Measurements on Ca5Si3 (I4/mcm) find a density of 2.22 g/cm³ (Cr5B3 type, single crystal, X-ray density).
Task: estimate the r²SCAN result for Ca5Si3 (I4/mcm).
Answer: density ρ 2.19 g/cm3, energy relative to competing phases -4 meV per atom, cohesion energy 3.62 eV per atom and N(E_F) 0.25 per eV per atom

Task: estimate the r²SCAN+rVV10 result for CaCd2O3 (Imm2).
Answer: volume per atom 16.5 Å³/atom

Q: What does r²SCAN+rVV10 give for C9H11CuNO3 (P-1)?
A: The volume per atom is 9.1 Å³/atom.

Q: What does r²SCAN give for Eu2MgNpO6 (P-1)?
A: The E_f is -3.24 eV per atom.

Q: What does r²SCAN give for SrNiRh (Imma)?
A: The smallest nickel–nickel separation d_min is 2.61 Å, the d_NN(Ni–Rh) is 2.66 Å and the d_NN(Sr–Ni) is 3.08 Å.

Q: What does r²SCAN give for the 237Np Mössbauer spectrum of AcNpHfO6 (P-31c)?
A: The δ(Np) relative to NpAl2 is -37 mm/s.

Q: What does r²SCAN+rVV10 give for C14H6Cl2CuN2O8 (P-1)?
A: The energy above hull (E_hull) is 443 meV per atom, the cohesion energy is 5.15 eV per atom and the density ρ is 1.95 g/cm3.

Task: estimate the GGA-PBEsol result for ScGa2 (Cmcm).
Answer: lowest zone-center optical phonon frequency (negative if imaginary) 58.32 cm⁻¹

Q: What does r²SCAN+rVV10 give for P42/mnm MgF2(101) on Pbam Ca2SnO4(010)?
A: The interface separation energy is 0.825 J/m^2, the d_min (film–substrate) is 2.01 Å and the interface dipole (ID) is 1.25 eV.

Q: What does r²SCAN give for CaYAg2 (P4/mmm) (remark: metallic, and in good metals electrons carry most of the heat)?
A: The B/G is 2.30, the P-wave velocity V_P is 3.70 km/s, the transverse elastic wave velocity v_t is 1.94 km/s, the Debye sound velocity v_D is 2.17 km/s, the T_D is 223 K and the minimum lattice thermal conductivity κ_min is 0.50 W/m·K.

Task: estimate the r²SCAN+rVV10 result for Na2PbSnCl6 (R3).
Answer: computed band gap E_g 3.73 eV

Task: estimate the GGA-PBEsol result for Na4Al3Ge (Pmm2).
Answer: D(E) averaged from about 0.2 eV below to about 0.2 eV above E_F 0.398 states/eV per atom

Task: estimate the r²SCAN result for Mg2O(SO4) (C2/m).
Answer: shear modulus of elasticity 36.2 GPa, elastic modulus (E) 91.5 GPa, Poisson ratio 0.26, density ρ 2.64 g/cm3, K 51.3 GPa and A_U 3.4

Task: estimate the GGA-PBEsol result for Cs2AuBr (P4/mmm).
Answer: elastic modulus C13 9.17 GPa, elastic modulus C33 27.85 GPa, elastic modulus C44 9.47 GPa, Poisson's ratio (Voigt–Reuss–Hill average) 0.247, isotropic aggregate V_P 2.140 km/s and speed of sound (shear waves, polycrystal) 1.240 km/s

Task: estimate the HSE06 with spin–orbit coupling result for Y2SnSe4 (C2/m).
Answer: intrinsic Seebeck coefficient at 600 K with DOS scattering 574 μV K⁻¹ and intrinsic Seebeck coefficient at 900 K with DOS scattering 369 μV K⁻¹

Task: estimate the r²SCAN result for Fe5Co3 (I4/mmm).
Answer: speed of sound (shear waves, polycrystal) 3.805 km/s and θ_D^el 559.3 K

Task: estimate the r²SCAN+rVV10 result for CsNb6I11 (P6322).
Answer: basal-plane hole effective mass 24 m₀ and hole effective mass along the c axis 12 m₀

Q: What does GGA-PBEsol give for CuNiAgIn (Pmm2) (keeping the CuAuAgIn lattice) (remark: doubtful)?
A: The real part of the complex refractive index at 589 nm is 2.123.

Q: What does r²SCAN give for Li6UO6 (R-3m)?
A: The phonon cut-off frequency ν_max is 764 cm⁻¹, the highest zone-center longitudinal optical phonon frequency is 737 cm⁻¹, the average phonon frequency ⟨ω⟩ is 397 cm⁻¹, the Debye temperature from the mean phonon frequency is 761 K, the max. phononic bandgap width is 13 cm⁻¹ and the vibrational zero-point energy is 73.8 meV per atom.

Task: estimate the r²SCAN result for Nb2Te3 (P21/m) (remark: metallic, and in good metals electrons carry most of the heat).
Answer: B/G 1.44, P-wave velocity V_P 3.32 km/s, transverse elastic wave velocity v_t 2.00 km/s, Debye sound velocity v_D 2.21 km/s, T_D 224 K and minimum lattice thermal conductivity κ_min 0.47 W/m·K

Task: estimate the PBEsol with spin–orbit coupling result for NiAs-type CuSn (P63/mmc).
Answer: a-axis resistivity at 300 K 5.1 uOhm cm and c-axis resistivity at 300 K 6.9 uOhm cm

Task: estimate the r²SCAN result for Sc5AuZn4 (P4/mmm).
Answer: Sc 3d PDOS per atom integrated over occupied states 2.1, centre of gravity of the occupied Sc 3d states with respect to the Fermi energy -1.72 eV, Au 5d PDOS per atom integrated over occupied states 9.6, centre of gravity of the occupied Au 5d states with respect to the Fermi energy -5.25 eV, Zn 3d PDOS per atom integrated over occupied states 9.9 and centre of gravity of the occupied Zn 3d states with respect to the Fermi energy -7.26 eV

Task: estimate the HSE result for PdNiSn4 (P4/mmm) (at 2 GPa).
Answer: computed band gap E_g 0.00 eV

Task: estimate the r²SCAN result for ordered Ta0.5Nb0.5Ir (P4/mmm).
Answer: average Bader volume of Ta 12.7 Å^3, average Bader volume of Nb 12.8 Å^3 and average Bader volume of Ir 19.0 Å^3